- (010) orthorhombic PdBa surface (Cmcm), Ba termination above Pd: DFT (r2SCAN) outward shift δz of outer Ba atoms with respect to mid-slab 0.05 Å
- rhombohedral CaMnB2O6 (R-3): r2SCAN+U maximum phonon frequency 1355 cm⁻¹, maximum longitudinal phonon frequency at the Gamma point 1340 cm⁻¹, ⟨ω_ph⟩ 545 cm⁻¹, Debye temperature from the mean phonon frequency 1045 K, maximum phonon gap width Δω_max 237 cm⁻¹, zero-point vibrational energy 101.3 meV per atom
- tetragonal HgCs2SiTe4 (I-42m): r2SCAN+rVV10 Cs 5p PDOS per atom integrated over occupied states 6.0, centroid of the occupied Cs 5p PDOS (E_VBM = 0) -8.40 eV, Hg 5d PDOS per atom integrated over occupied states 10, centroid of the occupied Hg 5d PDOS (E_VBM = 0) -6.40 eV, Si 3p PDOS per atom integrated over occupied states 2.5, Te 5s PDOS per atom integrated over occupied states 1.8
- tetragonal CrMn2Rb6Cl12 (I4/mmm): r2SCAN+U+rVV10 Rb 4p PDOS per atom integrated over occupied states 6.0, centroid of the occupied Rb 4p PDOS (E_F = 0) -11.91 eV, Mn 3d PDOS per atom integrated over occupied states 5.2, centroid of the occupied Mn 3d PDOS (E_F = 0) -5.36 eV, Cr 3d PDOS per atom integrated over occupied states 4.6, centroid of the occupied Cr 3d PDOS (E_F = 0) -2.91 eV
- Co2PdFe9 (P4/mmm): DFT (PBEsol) cell volume per atom 11.5 A^3/atom
- cubic K2GeH6 (Fm-3m), lattice fixed to that of K2SiH6: r2SCAN0 computed band gap 2.90 eV
- KCo(SO4)2 (P-1): r2SCAN+U shortest S–O bond length 1.45 Å, shortest Co–O bond length 1.93 Å, shortest K–O bond length 2.88 Å
- tetragonal Be3ZnO4 (I-42m): DFT (r2SCAN) m* of holes parallel to the (001) plane 1.5 m₀, effective mass of holes in the c direction 2.1 m₀
- orthorhombic InFeBa2O5 (Imma), absolute temperature 300 K: r2SCAN+U lattice contribution to the thermal conductivity along a within one grain of size 100 nm 2.8 W m⁻¹ K⁻¹, intragrain lattice thermal conductivity along b for a grain size of 100 nm 1.4 W m⁻¹ K⁻¹, lattice thermal conductivity κ_L of an individual 100 nm crystallite along the c axis 1.9 W m⁻¹ K⁻¹
- monoclinic ordered Zn0.5Cd0.5Sn2O3 (Pm): GAM computed band gap 0.45 eV
- HgZn4S2Te3 (R3m): DFT (r2SCAN) lattice parameter a 4.179 Å, unit cell dimension c 51.72 Å, theoretical density 5.789 g/cm3, average nearest-neighbor distance ⟨d_NN⟩ 2.488 Å
- monoclinic Sn2HfS4Se2 (C2/m), sheet, 3L: r2SCAN+rVV10 conduction-band effective mass 0.62 m₀
- YAg7F12 (P-1): DFT (r2SCAN) energy above the convex hull 72 meV per atom, crystal binding energy relative to isolated atoms 3.55 eV atom⁻¹, theoretical density 5.78 g/cm3
- monoclinic AlInTeSe2 (Cm): DFT-LDA (remark: doubtful: the gap is so narrow that the bands may be inverted) conduction-band effective mass 0.10 m₀
- hexagonal SmH3 (P-3c1): DFT (r2SCAN) conduction-band effective mass 0.46 m₀
- tetragonal SnGa9In2 (P4/mmm): DFT (r2SCAN) N_5s(E_F) of In in states/(eV·In atom) 0.13, N_5p(E_F) of In in states/(eV·In atom) 0.22, N_4s(E_F) of Ga in states/(eV·Ga atom) 0.13, N_4p(E_F) of Ga in states/(eV·Ga atom) 0.26, N_5s(E_F) of Sn in states/(eV·Sn atom) 0.097, N_5p(E_F) of Sn in states/(eV·Sn atom) 0.33
- rhombohedral InPd2Sr (R-3m): DFT (r2SCAN) EFG tensor eigenvalue V_zz for Sr -7.35 ×10²¹ V/m², asymmetry parameter of the electric field gradient at Sr 0.00, Sr quadrupolar coupling constant C_Q (absolute value) 54.2 MHz, highest nuclear quadrupole resonance frequency of strontium 9.04 MHz, EFG tensor eigenvalue V_zz for Pd 8.25 ×10²¹ V/m², asymmetry parameter of the electric field gradient at Pd 0.00
- monoclinic C9H15ClN2O3 (P21): r2SCAN+rVV10 stiffness coefficient c11 21.3 GPa, stiffness coefficient c12 14.8 GPa, stiffness coefficient c13 12.7 GPa, stiffness coefficient c22 15.4 GPa, stiffness coefficient c23 11.2 GPa, stiffness coefficient c33 37.6 GPa
- cubic NpInRb2O6 (Fm-3m): DFT (r2SCAN) Rb 4p PDOS per atom integrated over occupied states 5.9, centroid of the occupied Rb 4p PDOS (E_VBM = 0) -8.42 eV, In 5s PDOS per atom integrated over occupied states 0.6, centroid of the occupied In 5s PDOS (E_VBM = 0) -5.08 eV, In 5p PDOS per atom integrated over occupied states 0.7, centroid of the occupied In 5p PDOS (E_VBM = 0) -3.22 eV
- Mg2In8Bi (P4/mmm): DFT (r2SCAN) bulk modulus K 42 GPa
- tetragonal RuNiYGe2 (I-4m2): DFT (r2SCAN) shortest Ni–Ge bond length 2.40 Å, shortest Ru–Ge bond length 2.40 Å, shortest Y–Ge bond length 3.11 Å
- trigonal SnLaSbO6 (P312): DD-RSH-CAM with spin-orbit coupling offset of the lowest direct gap above the band gap calculated with DD-RSH-CAM 0.09 eV
- IrPTe (Pca21): hybrid DFT (HSE06) cell volume per atom 18.3 A^3/atom
- tetragonal Au4MnHf (P4/mmm), under 16 GPa pressure: DFT (r2SCAN) cell volume per atom 16.2 A^3/atom
- monoclinic Sn4In2Mg3 (C2/m): DFT (r2SCAN) perceptual lightness L* 93, CIELAB a* 0.00, colour coordinate b* -1, CIELAB chroma C* 1
- orthorhombic PtY2La (Cmcm): DFT (r2SCAN) average La Bader charge 0.66 e, average Y Bader charge 1.03 e, average Pt Bader charge -2.72 e
- tetragonal Ga2GeSe (I-42d): r2SCAN+rVV10 computed smallest direct gap 0.88 eV
- monoclinic AuPd3Te8 (C2/m): r2SCAN+rVV10 real part of the dielectric constant at a wavelength of 633 nm -26, imaginary part of the dielectric function at 633 nm 19
- monoclinic YFr3F7 (Cm): DFT (r2SCAN) net spin magnetisation including spin-orbit coupling 0.99 μB per formula unit
- monoclinic Ir3TlSb2Te6 (C2/m), temperature: 300: Boltzmann equation in the hybrid HSE06 mode-averaged phonon linewidth normalized by frequency at 300 K with the HSE06 hybrid functional 3.2 %, off-diagonal share of the phonon thermal conductivity at 300 K calculated with HSE06 3.00 %
- hexagonal CuSrSb (P63/mmc), strontium vacancy defect, defect formation energy minimized over growth conditions: r2SCAN+rVV10 with HSE06 band edges defect formation energy E^f for a mid-gap Fermi level 0.53 eV
- rhombohedral Ba3InB3O9 (R-3): DFT (r2SCAN) constant-volume specific heat capacity at 298 K 0.393 J g⁻¹ K⁻¹